Simulation summary

VNi2Ga intermetallic (Fm-3m) by PBEsol+DMFT → electronic heat capacity coefficient 10.060 mJ/(mol K²)
PtRh3 (Cmmm) by PET-OMAD-S (machine-learned potential) → lowest zone-center optical phonon frequency (negative if imaginary) 127.4 1/cm, average linear thermal expansion coefficient at 300 K 7.915 ppm/K, Grüneisen coefficient at a temperature of 300 K 2.502, heat capacity at constant pressure (300 K) 96.12 J/(mol K), S_298.15 128.64 J/(mol K)
La6RhAg5 (Cmmm) by r2SCAN meta-GGA → energy above the convex hull 28 meV per atom, cohesive energy Ec 3.95 eV/atom, DOS at EF 0.89 per eV per atom, unrenormalised electronic heat capacity coefficient 25.1 mJ/(mol K²), density 7.62 g/cm^3
V5Fe6Ni intermetallic (Immm) by r2SCAN meta-GGA → energy above the convex hull 100 meV per atom, cohesive energy Ec 4.71 eV/atom, DOS at EF 0.90 per eV per atom, unrenormalised electronic heat capacity coefficient 25.4 mJ/(mol K²), density 7.22 g/cm^3
CaIrNi (Imma) by PBEsol+DMFT → electronic heat capacity coefficient 7.068 mJ/(mol K²)
Ir4Zn5Ga intermetallic (C2/m) by r2SCAN meta-GGA → energy above the convex hull 84 meV per atom, cohesive energy Ec 4.13 eV/atom, DOS at EF 0.23 per eV per atom, unrenormalised electronic heat capacity coefficient 5.5 mJ/(mol K²), density 14.19 g/cm^3, formation energy with SOC -0.238 eV/atom
VGe2 (vanadium germanide) (I4/mmm) by r2SCAN meta-GGA → energy above the convex hull 144 meV per atom, cohesive energy Ec 4.22 eV/atom, DOS at EF 0.40 per eV per atom, unrenormalised electronic heat capacity coefficient 2.85 mJ/(mol K²), density 7.50 g/cm^3
CsY2F7 (Cmmm) by r2SCAN, harmonic → upper-to-lower edge frequency ratio of the lowest phonon band gap (r2SCAN, 1 if no gap) 1.02, zero-point vibrational energy (ZPVE) from the r2SCAN meta-GGA 41.8 meV per atom, r2SCAN vibrational entropy at 298 K 305 J/(mol K)
Ru2MnGa intermetallic (P4/mmm) by r2SCAN meta-GGA → energy above the convex hull 57 meV per atom, cohesive energy Ec 4.95 eV/atom, DOS at EF 0.50 per eV per atom, unrenormalised electronic heat capacity coefficient 4.68 mJ/(mol K²), density 10.18 g/cm^3
Ni10AlGaAs2 (I4/mmm) by PBEsol+DMFT → electronic heat capacity coefficient 6.57 mJ/(mol K²)
Ti2Cu intermetallic (I4/mmm) by r2SCAN, harmonic, at constant volume → r²SCAN-calculated harmonic lattice heat capacity Cv at 298 K 69.3 J/(mol K)
NiTe (R-3m) by r2SCAN+rVV10 → CV,m at 50 K 17.2 J/(mol K), CV,m at 100 K 33.0 J/(mol K), CV,m at 200 K 44.2 J/(mol K), CV,m at 298 K 47.2 J/(mol K), CV,m at 600 K 49.2 J/(mol K), CV,m at 1000 K 49.6 J/(mol K); vs experiment: NiTe (P63/mmc): heat capacity 12.5 cal/(mol K) (298 K)
MgNi2Si2 (magnesium nickel silicide) (Cmcm) by r2SCAN meta-GGA → energy above the convex hull 46 meV per atom, cohesive energy Ec 4.47 eV/atom, DOS at EF 0.33 per eV per atom, unrenormalised electronic heat capacity coefficient 3.85 mJ/(mol K²), density 4.71 g/cm^3
KGe3TaO9 (P-6c2) by r2SCAN meta-GGA → CV,m at 50 K 59 J/(mol K), CV,m at 100 K 125 J/(mol K), CV,m at 200 K 207 J/(mol K), CV,m at 298 K 256 J/(mol K), CV,m at 600 K 316 J/(mol K), CV,m at 1000 K 336 J/(mol K)
Sc6RhBi2 intermetallic (P-62m) by r2SCAN meta-GGA → energy above the convex hull 10 meV per atom, cohesive energy Ec 4.47 eV/atom, DOS at EF 0.58 per eV per atom, unrenormalised electronic heat capacity coefficient 12.33 mJ/(mol K²), density 6.27 g/cm^3, formation energy with SOC -0.657 eV/atom
Y2RhCdAl4 (Amm2) by PBEsol+DMFT → electronic heat capacity coefficient 7.088 mJ/(mol K²)